{"compound": "orthorhombic AgF₃", "space_group": "Pnma", "method": "DFT-r2SCAN", "electron effective mass along a [mₑ]": 0.86, "electron m* (∥ b) [mₑ]": 0.99, "electron mass parallel to the c-axis [mₑ]": 1.1}
{"compound": "tetragonal Tl₂ZrF₆", "space_group": "P4₂/mnm", "method": "DFT-r2SCAN", "effective mass of conduction electrons within the a–b plane [mₑ]": 1.1, "electron mass parallel to the c-axis [mₑ]": 0.73}
{"compound": "tetragonal Rb₂NaReO₄", "space_group": "I-4", "method": "DFT-r2SCAN", "effective mass of conduction electrons within the a–b plane [mₑ]": 1.4, "electron mass parallel to the c-axis [mₑ]": 3.8}
{"compound": "Cs2Ag2TiS4", "space_group": "P42/mcm", "method": "r2SCAN+rVV10", "effective mass of conduction electrons within the a–b plane [mₑ]": 0.95, "electron mass parallel to the c-axis [mₑ]": 1.1}
{"compound": "AuF3", "space_group": "R-3c", "method": "DFT-r2SCAN", "effective mass of conduction electrons within the a–b plane [mₑ]": 0.77, "electron mass parallel to the c-axis [mₑ]": 0.69}
{"compound": "triclinic C₂₂H₁₅NOS", "space_group": "P-1", "method": "r2SCAN+rVV10", "electron effective mass at 10° from [1−10] [mₑ]": 6.2, "electron effective mass at 10° from [110] [mₑ]": 9.8, "effective mass of electrons at an angle of 9° to the normal of the ab plane [mₑ]": 21}
{"compound": "rhombohedral Y₃ScO₆", "space_group": "R-3", "method": "DFT-r2SCAN", "effective mass of conduction electrons within the a–b plane [mₑ]": 0.70, "electron mass parallel to the c-axis [mₑ]": 0.58}
{"compound": "triclinic C₇H₁₄Cl₂N₆OS₂", "space_group": "P-1", "method": "r2SCAN+rVV10", "conduction-band effective mass at 14° to the b direction [mₑ]": 4.1, "electron effective mass along a direction 6° from [100] [mₑ]": 14}
{"compound": "MnTiVSe4", "space_group": "Cm", "method": "DFT-r2SCAN", "electron m* (∥ b) [mₑ]": 0.55, "electron effective mass at 29° from [101] [mₑ]": 2.4, "electron effective mass at 14° from [10−1] [mₑ]": 25}
{"compound": "monoclinic In₂Nb₃F₉", "space_group": "C2/m", "method": "DFT-r2SCAN", "effective mass of electrons at an angle of 5° to the normal of the ab plane [mₑ]": 14, "electron m* (∥ b) [mₑ]": 22}
{"compound": "hexagonal SrSn₃O₄", "space_group": "P-62c", "method": "DFT-r2SCAN", "effective mass of conduction electrons within the a–b plane [mₑ]": 2.5, "electron mass parallel to the c-axis [mₑ]": 0.25}
{"compound": "monoclinic CsICl₄", "space_group": "C2/c", "method": "r2SCAN+rVV10", "electron effective mass along a [mₑ]": 1.4, "electron m* (∥ b) [mₑ]": 4.2, "me* (⊥ ab) [mₑ]": 12}
{"compound": "Rb2NaAlP2", "space_group": "Ibam", "method": "r2SCAN+rVV10", "electron m* (∥ b) [mₑ]": 0.23, "electron effective mass along a [mₑ]": 0.24, "electron mass parallel to the c-axis [mₑ]": 0.25}
{"compound": "orthorhombic K₂LiLuSb₂", "space_group": "Ibam", "method": "r2SCAN+rVV10", "electron mass parallel to the c-axis [mₑ]": 0.56, "electron effective mass along a [mₑ]": 2.1, "electron m* (∥ b) [mₑ]": 4.6}
{"compound": "RbScGeTe3", "space_group": "P21/m", "method": "r2SCAN+rVV10", "electron m* (∥ b) [mₑ]": 0.14, "electron effective mass along a direction 4° from [100] [mₑ]": 1.8, "effective mass of electrons at an angle of 4° to the normal of the ab plane [mₑ]": 7.2}
{"compound": "orthorhombic CsLiThS₃", "space_group": "Cmcm", "method": "r2SCAN+rVV10", "electron mass parallel to the c-axis [mₑ]": 0.65, "electron effective mass along a [mₑ]": 0.75, "electron m* (∥ b) [mₑ]": 9.3}